Computed values

## orthorhombic Ba3 I2 Si1 [Fddd]
r2SCAN results
unit cell volume (96 atoms): 4284 Å³

## HoZnAsO [P4/nmm]
r2SCAN results
volume of the conventional unit cell (Z = 2): 135.4 Å³

## AuAl [P4/nmm]
OFR2 results
unit cell volume: 66.24 Å³
number of atoms in the cell: 4

## monoclinic Cl5 Na1 Pb1 Zn1 [C2/c]
r²SCAN+rVV10 results
volume of the unit cell (Z = 4): 820.5 Å³

## hexagonal Ca1 O3 Pd1 [P6_3/mmc]
PBEsol results
volume of the conventional unit cell: 125.5 Å³
number of formula units Z: 2
volume per atom: 12.55 Å³

## orthorhombic Ge1 Ni2 Sr6 Zn1 [Pmm2]
r2SCAN results
volume of the unit cell: 364.6 Å³
number of formula units Z: 1

## orthorhombic Al2 O6 Pb1 Sn1 [Amm2]
r²SCAN+rVV10 results
cell volume V: 222.0 Å³
number of formula units Z: 2

## BeNiAl4O8 [R-3m]
r²SCAN+U results
volume of the conventional unit cell (hexagonal axes, 84 atoms): 745.9 Å³

## TiTaMo3 [Fmm2]
PET-MAD-S 1.6 (machine-learned potential) results
volume of the unit cell: 324.4 Å³
number of formula units Z: 4
volume per atom: 16.22 Å³

## monoclinic Cd3 Hg2 S2 Se3 [Cm]
r2SCAN results
unit cell volume: 555.4 Å³
number of formula units Z: 2
volume per atom: 27.77 Å³

## Ba4Mg2CuAuSn4 [Imm2]
PBEsol results
cell volume: 757.7 Å³
number of formula units Z: 2

## tetragonal Al1 V2 [I4/mmm]
rev-vdW-DF2 results
cell volume: 84.83 Å³
number of atoms in the cell: 6

## cubic Ba1 O3 W1 [Pm-3m]
r²SCAN+rVV10 results
cell volume V (Z = 1): 65.45 Å³
volume per atom: 13.09 Å³

## Heusler Ni2MnIn
WC results
cell volume: 212.8 Å³
number of formula units Z: 4

## monoclinic S2 Se3 Sn6 Te1 [Cm]
PBEsol results
unit cell volume: 670.5 Å³
number of atoms in the cell: 24

## triclinic O7 Re2 [P-1]
r2SCAN results
volume of the conventional unit cell (18 atoms): 270.4 Å³

## tetragonal B1 K1 O2 [I-42d]
r2SCAN results
cell volume (Z = 4): 160.0 Å³
volume per atom: 10.00 Å³

## NbZn2 [Fd-3m]
PET-MAD-S 1.6 (machine-learned potential) results
unit cell volume: 355.1 Å³
number of atoms in the cell: 24

## monoclinic B4 Eu1 O12 Sc3 [C2/c]
r2SCAN results
unit cell volume (Z = 4): 871.2 Å³

## CdIn2Te4 [I4/m]
HSE06 results
unit cell volume: 513.4 Å³
number of formula units Z: 2
volume per atom: 36.67 Å³

## TaVCN [Cm]
PBE results
unit cell volume: 81.61 Å³
number of formula units Z: 2

## orthorhombic Bi1 Li1 O2 [Fdd2]
r²SCAN+rVV10 results
unit cell volume: 434.6 Å³
number of atoms in the cell: 32

## rhombohedral Ag1 F7 In2 [R-3m]
HSE06 results
unit cell volume (hexagonal axes): 407.4 Å³
number of atoms in the cell: 30
volume per atom: 13.58 Å³

## monoclinic F6 Fe1 K1 Tl2 [C2/m]
r²SCAN+U results
unit cell volume: 347.0 Å³
number of atoms in the cell: 20

## rhombohedral O3 Sr1 Ti1 [R3c]
rigid-ion Morse (force field) results
remark: doubtful
unit cell volume (hexagonal axes, Z = 6): 362.1 Å³
volume per atom: 12.07 Å³

## rhombohedral Al1 Ga1 P1 Sb1 [R3m]
SevenNet-0 (machine-learned potential) results
cell volume (hexagonal axes, 12 atoms): 303.6 Å³
volume per atom: 25.30 Å³

## K2ZnI4 [P21]
r²SCAN+rVV10 results
cell volume (14 atoms): 557.6 Å³

## tetragonal Mo1 Se6 W1 [P4/mmm]
r2SCAN results
volume of the conventional unit cell: 237.8 Å³
number of formula units Z: 1

## CuAu-type InGaAs2
PBEsol results
cell volume (4 atoms): 101.5 Å³

## orthorhombic Ge3 Si2 Sn1 [Pmn2_1]
PET-OMAD-S (machine-learned potential) results
unit cell volume: 281.7 Å³
number of atoms in the cell: 12
volume per atom: 23.48 Å³

## rhombohedral Ga1 N1 Ti2 [R3m]
rSCAN results
volume of the unit cell (hexagonal axes): 154.9 Å³
number of formula units Z: 3

## K2TlNpF8 [I-4m2]
r2SCAN results
unit-cell volume: 422.2 Å³
number of atoms in the cell: 24